YNiIn2 (Cmcm) | r2SCAN meta-GGA | volume of the conventional unit cell 329.4 Å³ | number of formula units Z 4
Li2PdAg (Fm-3m) | r2SCAN meta-GGA | cell volume V 224.0 Å³ | number of atoms in the cell 16
SnP2Se6 (R3) | r2SCAN+rVV10 | cell volume (hexagonal axes) 703.1 Å³ | number of atoms in the cell 27
C11H19Cl2FeN2PS (P-1) | r2SCAN+rVV10 | unit-cell volume 768.9 Å³ | number of atoms in the cell 74
TiNi6Si (Fm-3m) | r2SCAN meta-GGA | unit cell volume (32 atoms) 347.8 Å³
Na4Al3Si3O12Cl (P-43n) | r2SCAN meta-GGA | volume of the conventional unit cell 697.4 Å³ | number of formula units Z 2
Ba2InSbO6 (P4/mmm) | DFT (PBEsol) | volume of the conventional unit cell (Z = 1) 143.5 Å³
YScN2 (C2) | DFT-LDA | unit cell volume 300.2 Å³ | number of atoms in the cell 24
Ta10Nb (C2/m) | SevenNet-l3i5 (machine-learned potential) | volume of the unit cell 403.2 Å³ | number of formula units Z 2
Y2AlN3 (Immm) | DFT (PBEsol) | conventional cell volume 150.5 Å³ | number of atoms in the cell 12
Fe7Rh3PdNi3 (P4mm) | r2SCAN meta-GGA (remark: doubtful: it relaxed to a cell whose proportions differ from the given one's by over 8%) | unit cell volume 177.4 Å³ | number of formula units Z 1
ordered VSe0.5S0.5 (C2/m) | MACE-MPA-0 (machine-learned potential) | conventional cell volume 240.1 Å³ | number of atoms in the cell 16